First-principles data

Task: estimate the PBEsol result for LiNbO3-type manganese metastannate (remark: not the ground state).
Answer: magnetic moment 4.97 μB per formula unit